DFT results

1. Cu2BiSbS4 in P21/m: PBE unit cell volume (16 atoms) 350.6 Å³
2. Cd2Sb2O7 in C2/m: HSE06 unit cell volume 346.3 Å³, number of formula units Z 2